Computed values

At the r2SCAN+rVV10 level, Ag3Br8HgK3 in R-3m shows a conventional cell volume (hexagonal axes, 45 atoms) of 1346 Å³.
According to DFT-PBEsol, Cr5InV6 in Immm has a conventional cell volume (24 atoms) of 304.6 Å³ and a volume per atom of 12.69 Å³.
At the DFT-r2SCAN level, LiSi2As3 in Imm2 shows a volume of the unit cell of 258.1 Å³ and a number of formula units Z of 2.
At the DFT-r2SCAN level, CdF6W in R-3 (remark: doubtful) shows a unit cell volume (hexagonal axes, Z = 3) of 475.4 Å³ and a volume per atom of 19.81 Å³.
According to DFT-r2SCAN, AgCsO8Se2 in C2/m has a cell volume V of 406.1 Å³ and a number of atoms in the cell of 24.
According to DFT-r2SCAN, rock salt AsTm has a unit cell volume (Z = 4) of 193.4 Å³ and a volume per atom of 24.18 Å³.
According to DFT-r2SCAN, AgBa4MgSn4 in Cm has a volume of the conventional unit cell of 697.1 Å³ and a number of atoms in the cell of 20.
At the PBE+U level, F7FeIn2Ni in Imm2 shows a volume of the conventional unit cell of 690.4 Å³, a number of atoms in the cell of 44 and a volume per atom of 15.69 Å³.
At the DFT-r2SCAN level, orthorhombic perovskite MoO3Sr in Imma shows a unit cell volume (20 atoms) of 252.8 Å³ and a volume per atom of 12.64 Å³.
According to r2SCAN-L, RbRhSe2 in R-3m has a unit cell volume (hexagonal axes) of 291.0 Å³ and a number of formula units Z of 3.
According to DFT-r2SCAN, GaLaMoO6 in Pna21 has a unit cell volume of 440.3 Å³, a number of formula units Z of 4 and a volume per atom of 12.23 Å³.
According to DFT-PBEsol, Rh3Co7 in Amm2 has a unit cell volume of 230.8 Å³ and a number of atoms in the cell of 20.